Simulation summary

Task: estimate the G0W0 with the Bethe-Salpeter equation (from r²SCAN) result for Mg3Br4Cl2 (C2/m).
Answer: calculated optical gap E_opt from G_0W_0 plus the Bethe-Salpeter equation 7.05 eV, G0W0-BSE energy of the first direct exciton 7.05 eV and calculated Eb of the optical-gap exciton 0.48 eV

Q: What does G0W0 with the Wannier-Mott model (from r²SCAN) give for LiTlMg2Te3 (P3m1) (remark: with the Wannier-Mott model standing in for that equation, estimated for the indirect exciton, with the direct one at 3.25 eV)?
A: The calculated optical gap E_opt from G_0W_0 plus the Bethe-Salpeter equation is 2.75 eV.

Q: What does G0W0 with the Bethe-Salpeter equation (from r²SCAN) give for calcite-type GaBO3 (R-3c)?
A: The calculated optical gap E_opt from G_0W_0 plus the Bethe-Salpeter equation is 6.76 eV, the G0W0-BSE energy of the first direct exciton is 6.76 eV and the calculated Eb of the optical-gap exciton is 0.51 eV.

Task: estimate the G0W0 with the Bethe-Salpeter equation (from r²SCAN) result for RbGaBr4 (I41/a).
Answer: calculated optical gap E_opt from G_0W_0 plus the Bethe-Salpeter equation 5.01 eV, G0W0-BSE energy of the first direct exciton 5.01 eV and calculated Eb of the optical-gap exciton 1.12 eV

Q: What does G0W0 with the Bethe-Salpeter equation (from r²SCAN) give for lithium metaphosphate (Pbcn)?
A: The calculated optical gap E_opt from G_0W_0 plus the Bethe-Salpeter equation is 8.87 eV, the G0W0-BSE energy of the first direct exciton is 8.87 eV and the calculated Eb of the optical-gap exciton is 1.09 eV.